DFT results

r2SCAN predicts that CaAsP in Pm (at 600 K) has a median mean free path of heat-carrying phonons of 11 nm, a median speed of heat-carrying phonons of 2.6 km/s and a κ-weighted median phonon relaxation time of 3.7 ps. r2SCAN predicts that Cu3V2O8 in P21/c (at 300 K) has a median mean free path of heat-carrying phonons of 49 nm, a median speed of heat-carrying phonons of 3.2 km/s and a κ-weighted median phonon relaxation time of 14 ps. r2SCAN predicts that tetragonal strontium magnesium rhodium oxide (Sr2MgRhO6) in I4/m (at 300 kelvin) has a median mean free path of heat-carrying phonons of 2.4 nm, a median speed of heat-carrying phonons of 2.6 km/s and a κ-weighted median phonon relaxation time of 1.3 ps. r2SCAN+U predicts that triclinic NiV(BO3)2 in P-1 (at 300 kelvin) has a median mean free path of heat-carrying phonons of 28 nm, a median speed of heat-carrying phonons of 4.3 km/s and a κ-weighted median phonon relaxation time of 5.9 ps.